formula & symmetry & functional & result \\
\hline
IrGaAl & Pnma & DFT-r2SCAN & ε$_{2}$^inter(3 eV) 14; ε$_{2}$^inter(5 eV) 14 \\
Ru$_{4}$Rh$_{2}$Pt$_{3}$ & C2/m & DFT-r2SCAN & ε$_{2}$^inter(0.5 eV) 202; ε$_{2}$^inter(0.75 eV) 162; ε$_{2}$^inter(1 eV) 116; ε$_{2}$^inter(1.25 eV) 82; ε$_{2}$^inter(1.5 eV) 62; ε$_{2}$^inter(2 eV) 39 \\
Zr$_{5}$Ru$_{6}$Ga & Immm & DFT-r2SCAN & ε$_{2}$^inter(3 eV) 24; ε$_{2}$^inter(5 eV) 16 \\
perovskite Ti$_{3}$AlC & - & DFT-r2SCAN & ε$_{2}$^inter(3 eV) 16; ε$_{2}$^inter(5 eV) 9.7 \\
Heusler Ru2NbGa & Fm-3m & DFT-r2SCAN & ε$_{2}$^inter(0.5 eV) 4.2; ε$_{2}$^inter(0.75 eV) 7.6; ε$_{2}$^inter(1 eV) 11; ε$_{2}$^inter(1.25 eV) 13; ε$_{2}$^inter(1.5 eV) 19; ε$_{2}$^inter(2 eV) 23 \\
PdCu$_{5}$Au$_{4}$ & P4/mmm & DFT-r2SCAN & ε$_{2}$^inter(3 eV) 7.4; ε$_{2}$^inter(5 eV) 4.8 \\
YRh$_{3}$ & P6$_{3}$/mmc & DFT-r2SCAN & ε$_{2}$^inter(0.5 eV) 105; ε$_{2}$^inter(0.75 eV) 67; ε$_{2}$^inter(1 eV) 50; ε$_{2}$^inter(1.25 eV) 45; ε$_{2}$^inter(1.5 eV) 42; ε$_{2}$^inter(2 eV) 28 \\
Co$_{5}$Zn$_{2}$GaB$_{2}$ & P4/mbm & DFT-r2SCAN & ε$_{2}$^inter(3 eV) 9.4; ε$_{2}$^inter(5 eV) 9.3 \\
LaIrGe$_{3}$ & I4mm & DFT-r2SCAN & ε$_{2}$^inter(3 eV) 17; ε$_{2}$^inter(5 eV) 11 \\
CaAuAl$_{3}$ & I4mm & DFT-r2SCAN & ε$_{2}$^inter(3 eV) 16; ε$_{2}$^inter(5 eV) 4.0 \\
CaNiSb & Pnma & DFT-r2SCAN & ε$_{2}$^inter(0.5 eV) 35; ε$_{2}$^inter(0.75 eV) 17; ε$_{2}$^inter(1 eV) 9.5; ε$_{2}$^inter(1.25 eV) 6.3; ε$_{2}$^inter(1.5 eV) 6.6; ε$_{2}$^inter(2 eV) 9.0 \\
SrRh2Sn & P63/mmc & DFT-r2SCAN & ε$_{2}$^inter(0.5 eV) 25; ε$_{2}$^inter(0.75 eV) 63; ε$_{2}$^inter(1 eV) 42; ε$_{2}$^inter(1.25 eV) 24; ε$_{2}$^inter(1.5 eV) 16; ε$_{2}$^inter(2 eV) 10 \\
BaMg$_{8}$Zn$_{4}$ & I4/mmm & DFT-r2SCAN & ε$_{2}$^inter(0.5 eV) 119; ε$_{2}$^inter(0.75 eV) 79; ε$_{2}$^inter(1 eV) 58; ε$_{2}$^inter(1.25 eV) 51; ε$_{2}$^inter(1.5 eV) 42; ε$_{2}$^inter(2 eV) 19 \\
ZrNiCu & I4mm & DFT-r2SCAN & ε$_{2}$^inter(3 eV) 25; ε$_{2}$^inter(5 eV) 11 \\
MgAuSb & F-43m & DFT-r2SCAN & ε$_{2}$^inter(3 eV) 20; ε$_{2}$^inter(5 eV) 7.4 \\
Mg3Ni4Al & P4/mmm & DFT-r2SCAN & ε$_{2}$^inter(0.5 eV) 78; ε$_{2}$^inter(0.75 eV) 35; ε$_{2}$^inter(1 eV) 24; ε$_{2}$^inter(1.25 eV) 18; ε$_{2}$^inter(1.5 eV) 14; ε$_{2}$^inter(2 eV) 11 \\
Sr$_{3}$Ni$_{3}$Si$_{7}$ & Amm2 & DFT-r2SCAN & ε$_{2}$^inter(0.5 eV) 73; ε$_{2}$^inter(0.75 eV) 50; ε$_{2}$^inter(1 eV) 34; ε$_{2}$^inter(1.25 eV) 23; ε$_{2}$^inter(1.5 eV) 15; ε$_{2}$^inter(2 eV) 12 \\
Co$_{3}$NiPt$_{4}$ & I4/mmm & DFT-r2SCAN & ε$_{2}$^inter(0.5 eV) 55; ε$_{2}$^inter(0.75 eV) 40; ε$_{2}$^inter(1 eV) 33; ε$_{2}$^inter(1.25 eV) 31; ε$_{2}$^inter(1.5 eV) 32; ε$_{2}$^inter(2 eV) 31 \\
Sr$_{3}$Y$_{3}$MgS$_{8}$ & R-3m & r2SCAN+rVV10 & ε$_{2}$^inter(0.5 eV) 0.40; ε$_{2}$^inter(0.75 eV) 0.07; ε$_{2}$^inter(1 eV) 0.03; ε$_{2}$^inter(1.25 eV) 0.03; ε$_{2}$^inter(1.5 eV) 0.59; ε$_{2}$^inter(2 eV) 0.18 \\
YCuGa$_{6}$ & P4/mmm & DFT-r2SCAN & ε$_{2}$^inter(0.5 eV) 128; ε$_{2}$^inter(0.75 eV) 83; ε$_{2}$^inter(1 eV) 47; ε$_{2}$^inter(1.25 eV) 37; ε$_{2}$^inter(1.5 eV) 29; ε$_{2}$^inter(2 eV) 27 \\
La$_{2}$YRhAl$_{3}$Si$_{2}$ & Amm2 & DFT-r2SCAN & ε$_{2}$^inter(3 eV) 17; ε$_{2}$^inter(5 eV) 8.7 \\
LaYC$_{4}$ & C2/m & DFT-r2SCAN & ε$_{2}$^inter(3 eV) 1.4; ε$_{2}$^inter(5 eV) 2.2 \\
La$_{2}$PtAu & Pmc2$_{1}$ & DFT-r2SCAN & ε$_{2}$^inter(0.5 eV) 68; ε$_{2}$^inter(0.75 eV) 43; ε$_{2}$^inter(1 eV) 37; ε$_{2}$^inter(1.25 eV) 28; ε$_{2}$^inter(1.5 eV) 20; ε$_{2}$^inter(2 eV) 11 \\
Sr$_{3}$Zn$_{2}$Al$_{4}$ & P-6m2 & DFT-r2SCAN & ε$_{2}$^inter(3 eV) 9.1; ε$_{2}$^inter(5 eV) 4.0 \\
Y$_{2}$In$_{3}$Ge & Pmm2 & DFT-r2SCAN & ε$_{2}$^inter(3 eV) 15; ε$_{2}$^inter(5 eV) 6.6 \\
AgSc$_{6}$S$_{4}$ & Cmcm & DFT-r2SCAN & ε$_{2}$^inter(3 eV) 5.5; ε$_{2}$^inter(5 eV) 4.9 \\
LaAuPb & P6$_{3}$/mmc & DFT-r2SCAN & ε$_{2}$^inter(0.5 eV) 13; ε$_{2}$^inter(0.75 eV) 53; ε$_{2}$^inter(1 eV) 45; ε$_{2}$^inter(1.25 eV) 36; ε$_{2}$^inter(1.5 eV) 26; ε$_{2}$^inter(2 eV) 18 \\
Nb3Co5 & Cmmm & DFT-r2SCAN & ε$_{2}$^inter(0.5 eV) 51; ε$_{2}$^inter(0.75 eV) 42; ε$_{2}$^inter(1 eV) 36; ε$_{2}$^inter(1.25 eV) 31; ε$_{2}$^inter(1.5 eV) 31; ε$_{2}$^inter(2 eV) 29 \\
Pd$_{3}$CuGa$_{2}$ & Ibam & DFT-r2SCAN & ε$_{2}$^inter(3 eV) 11; ε$_{2}$^inter(5 eV) 7.0 \\
SrGa$_{3}$Sn & Imm2 & DFT-r2SCAN & ε$_{2}$^inter(3 eV) 20; ε$_{2}$^inter(5 eV) 4.9 \\
B2 TmMg & - & DFT-r2SCAN & ε$_{2}$^inter(3 eV) 12; ε$_{2}$^inter(5 eV) 3.9 \\
La$_{2}$Ni$_{3}$GaSi$_{4}$ & P-4m2 & DFT-r2SCAN & ε$_{2}$^inter(0.5 eV) 41; ε$_{2}$^inter(0.75 eV) 27; ε$_{2}$^inter(1 eV) 20; ε$_{2}$^inter(1.25 eV) 21; ε$_{2}$^inter(1.5 eV) 19; ε$_{2}$^inter(2 eV) 16 \\